Calculated properties

TiCoB (space group P-62m) was studied in DFT-r2SCAN, where its E_form equals -0.68 eV atom⁻¹. Within DFT-r2SCAN, WC-type hafnium monosulfide (+1.2% biaxial strain in the (11-20) plane) is found to have a strain perpendicular to the (11-20) plane of -0.928 %.